DFT results

Q: What does r²SCAN+U give for CuNiF6 (R-3, No. 148) (remark: with a line 92% as strong at 583 cm⁻¹)?
A: The ν (strongest IR line) is 533 1/cm.